{"formula": "amorphous Si79Ta16Sc5 oxide", "xc": "r²SCAN", "remark": "a learned potential made the glass", "per-atom formation energy [eV/atom]": -2.943}
{"formula": "amorphous 61SiO₂·39MgO", "xc": "r²SCAN", "remark": "a learned potential made the glass", "per-atom formation energy [eV/atom]": -2.913}
{"formula": "a-Ge₁₆Te₈₄", "xc": "r²SCAN+D3", "remark": "a learned potential made the glass", "per-atom formation energy [eV/atom]": 0.085}
{"formula": "amorphous Al49Si29Mg17Ti5 oxide", "xc": "r²SCAN", "remark": "a learned potential made the glass", "per-atom formation energy [eV/atom]": -3.029}